Calculated properties

1. a-Sb57S35Ge8: r²SCAN+rVV10 (remark: a learned potential made the glass) density 4.955 g/cm³, Young's modulus 27.942 GPa, mean coordination 2.793, mean bond length 2.648 Å, formation energy -0.056 eV/atom